Simulation summary

* Mg4Ti2O3N3 (P-3m1), wavelength: 555, thickness: 200: DFT-PBEsol colour coordinate b* -4, CIELAB chroma 19, solar absorption efficiency of a flat surface 70 %, light transmittance τv of a layer of thickness 200 nm under daylight illumination 4 %, hyperbolic bandwidth 0.63 eV, variation of reflectance R with polarisation at 555 nm 5 points